DFT results

Compound, Symmetry, System, Method, Remark, Energy difference ΔE with respect to the FM-initialised solution [meV per Mn atom]
tetragonal AlMn, #123, uud state, r2SCAN, doubtful, 41.65